First-principles data

formula, space group, case, functional, remark, result
chalcopyrite CuAlSe2, I-42d, -, r2SCAN, -, lattice dilation term of the bandgap temperature coefficient at 300 K -0.12 meV/K; lattice expansion contribution to the zero-point renormalization of the band gap -28 meV; thermal expansion contribution to the band gap renormalization at 300 K (including zero-point expansion) -49 meV
interface between TiGe₂ and ZnTe(110), -, -, r2SCAN, -, areal energy density of the interface 1.05 J/m²
tungsten sulfoselenide (WSeS), #164, "N dopant on a S site (N_S), in the growth limit that most favours this defect", r²SCAN+rVV10 with HSE06 band edges, -, "formation energy (charge 0, Fermi level at VBM) 1.50 eV; formation energy (charge -1, Fermi level at VBM) 1.82 eV"
bismuth manganese tin oxide Bi₂MnSnO₆, #146, -, r²SCAN+U, -, AFM–PM transition temperature TN 3.4 K; mean-field critical temperature 9.7 K; asymptotic Curie temperature -27 K
strontium calcium phosphide SrCa₂P₂, #164, -, r²SCAN+rVV10, -, shortest Ca–P distance 2.83 angstrom; shortest Sr–P distance 3.26 angstrom
copper silicide Cu₂Si, #65, -, r2SCAN, -, single-crystal elastic constant C44 25.4 GPa; single-crystal elastic constant C55 47.6 GPa; single-crystal elastic constant C66 54.6 GPa
Li8Ta2O9, P-1, -, r2SCAN, without LO-TO splitting, highest Γ-point phonon frequency 840 cm-1
intermetallic Y₃Mg₈, #166, -, r2SCAN, -, number of electrons per f.u. not assigned to any atom 0.65